{"formula": "HfSe2Cl2", "sg": "No. 2", "xc": "PET-OMAD-S+D3(BJ) (machine-learned potential)", "cell volume V [Å³]": 228.9, "number of formula units Z": 2}
{"formula": "KFe4Sb12", "sg": "No. 204", "xc": "r2SCAN", "cell volume V [Å³]": 792.2, "number of formula units Z": 2}